DFT results

Q: What does r²SCAN give for RbPt(SO₄)₂ (space group P1̄)?
A: The SOC-corrected cohesive energy is 4.22 eV per atom.

Task: estimate the r²SCAN result for Li₄TiOsO₆ (space group C2).
Answer: SOC-corrected cohesive energy 5.23 eV per atom

Q: What does r2SCAN+rVV10 give for IrOF2 (space group Pca21)?
A: The SOC-corrected cohesive energy is 4.23 eV per atom.

Q: What does r²SCAN give for ScTiTaO6 (space group P42nm)?
A: The SOC-corrected cohesive energy is 7.09 eV per atom.